With r2SCAN, we obtain for Zr$_3$Cu$_4$Si$_2$/CdSe(000$\bar{1}$) a specific interface energy γ$_i$ of -0.26 J/m^2.